Calculations on Mg4Au5In in P4/mmm with DFT-r2SCAN yield an intensity reflection coefficient at 450 nm of 85 %, an intensity reflection coefficient at 550 nm of 86 %, an intensity reflection coefficient at 633 nm of 86 % and an intensity reflection coefficient at 650 nm of 86 %.

Calculations on intermetallic Mn2Pd4AlSn in No. 166 with DFT-r2SCAN yield an intensity reflection coefficient at 450 nm of 36 %, an intensity reflection coefficient at 550 nm of 44 %, an intensity reflection coefficient at 633 nm of 57 % and an intensity reflection coefficient at 650 nm of 59 %.

Calculations on the rhodium antimonide Rh3Sb in No. 221 with DFT-r2SCAN yield an intensity reflection coefficient at 450 nm of 69 %, an intensity reflection coefficient at 550 nm of 67 %, an intensity reflection coefficient at 633 nm of 68 % and an intensity reflection coefficient at 650 nm of 68 %.

With r²SCAN+rVV10, we obtain for intermetallic CaAuBi2 in No. 139 an intensity reflection coefficient at 450 nm of 60 %, an intensity reflection coefficient at 550 nm of 60 %, an intensity reflection coefficient at 633 nm of 60 % and an intensity reflection coefficient at 650 nm of 60 %.

Calculations on the titanium indium nitride Ti3InN in No. 63 with DFT-r2SCAN yield an intensity reflection coefficient at 450 nm of 47 %, an intensity reflection coefficient at 550 nm of 51 %, an intensity reflection coefficient at 633 nm of 52 % and an intensity reflection coefficient at 650 nm of 52 %.

With DFT-r2SCAN, we obtain for the magnesium titanium cobalt boride Mg2TiCo5B2 in No. 127 an intensity reflection coefficient at 450 nm of 46 %, an intensity reflection coefficient at 550 nm of 54 %, an intensity reflection coefficient at 633 nm of 52 % and an intensity reflection coefficient at 650 nm of 51 %.

With DFT-r2SCAN, we obtain for intermetallic Y2IrPtIn4 in No. 38 an intensity reflection coefficient at 450 nm of 50 %, an intensity reflection coefficient at 550 nm of 52 %, an intensity reflection coefficient at 633 nm of 53 % and an intensity reflection coefficient at 650 nm of 54 %.

Calculations on the hafnium zirconium phosphide HfZrP2 in No. 164 with DFT-r2SCAN yield an intensity reflection coefficient at 450 nm of 41 %, an intensity reflection coefficient at 550 nm of 52 %, an intensity reflection coefficient at 633 nm of 54 % and an intensity reflection coefficient at 650 nm of 54 %.